Ba2LaRuS5O (I4mm)
functional: r²SCAN+D3(BJ)-ATM
remark: not the ground state
net moment: 2.94 μB/formula unit

Th2N2Te (I4/mmm)
functional: rev-vdW-DF2
net moment: 0.00 μB/formula unit

S3SeVW (P3m1)
functional: LDA
remark: another spin order may be lower
net moment: 0.61 μB/formula unit

HI2Pa (P63/mmc)
functional: r²SCAN+rVV10
net moment: 0.00 μB/formula unit

InMgMoO4 (Imma)
functional: r²SCAN+U
net moment: 0.00 μB/formula unit

CeMg4NdSi4 (I4/mmm)
functional: PBEsol
remark: another spin order may be lower
net moment: 4.00 μB/formula unit

U2NiSi3 (Fmmm)
functional: r2SCAN
remark: the magnetic order is undecided
net moment: 2.57 μB/formula unit

PtCrO2 (R-3m)
functional: r2SCAN
remark: not the ground state
net moment: 2.93 μB/formula unit